First-principles data

tetragonal NbO2 (I41/amd) was studied in r²SCAN, where its 400–700 nm absorption cross section per volume of a sphere in water in the small-particle limit equals 43 μm²/μm³ and its 700–1350 nm absorption cross section per volume of a sphere in water in the small-particle limit equals 3.4 μm²/μm³.
Within HSE06, CrRhPtPd (P4mm) (-3% biaxial strain in the (100) plane) is found to have a calculated band gap Eg of 0.00 eV.
Within SevenNet-l3i5 (machine-learned potential), cubic AlSr3O (Pm-3m) (same cell size and shape as Sr3InO) is found to have a min. optical phonon freq. at Γ (imag. as negative) of 67.20 cm-1.
Substitutional Zn on the Cu site (Zn(Cu)) in orthorhombic CuAu6V (Pmmm) (1 out of 4) was studied in PBEsol+DMFT, where its largest long-lived d-shell local moment in the paramagnetic state equals 3.277 μB and its largest instantaneous d-shell magnetic moment equals 3.454 μB.
Within HSE06, orthorhombic Cs2GeF2Br2Cl2 (Fmmm) is found to have a calculated direct gap Eg,dir of 4.034 eV.
Within r²SCAN, orthorhombic Nb5EuK2O15 (Pbam) is found to have an E_f of -2.91 eV per atom.
Within r²SCAN, tetragonal SnAl3Au4Sr2 (P-4m2) is found to have an average QTAIM atomic volume of Sr of 18.9 Å3, an average QTAIM atomic volume of Au of 31.9 Å3, an average QTAIM atomic volume of Al of 10.7 Å3 and an average QTAIM atomic volume of Sn of 23.5 Å3.
Within r²SCAN, cubic Li10B14O25Cl2 (F23) is found to have a NN B–O separation of 1.37 Å, a NN Li–O separation of 1.98 Å and a NN Li–Cl separation of 2.41 Å.